{"formula": "Br6 Li2 Th1", "sg": "P-31m", "xc": "r2SCAN+rVV10", "electron affinity E_EA of the free-standing monolayer [eV]": 3.31, "out-of-plane distance between a layer's outermost nuclei [Å]": 3.12, "lattice strain on going from bulk to free-standing monolayer [%]": 0.2, "interlayer spacing in the crystal [Å]": 6.33, "closest atomic contact between neighboring layers [Å]": 3.87}